Computed values

r2SCAN with HSE06 band edges run on Tb3CuSiSe7 in P63, V(Si) defect (remark: further charges may be stable) finished: emission width at 300 K (hole capture at charge -4) = 0.20 eV
r2SCAN+rVV10 run on C26H24Br2CoN4O8 in P-1 finished: mean Bader basin volume (N) = 15.1 Å³, mean Bader basin volume (H) = 4.7 Å³, mean Bader basin volume (Co) = 9.1 Å³, mean Bader basin volume (C) = 9.8 Å³, mean Bader basin volume (O) = 16.6 Å³, mean Bader basin volume (Br) = 38.5 Å³
r2SCAN+rVV10 run on C12H7CuF5N in P-1 finished: electron effective mass = 2.90 electron masses
r2SCAN+U run on CuZnV2O6 in C2/m finished: density = 5.24 g/cm³, energy above competing phases = 237 meV/atom, states at Fermi level = 0.30 per eV per atom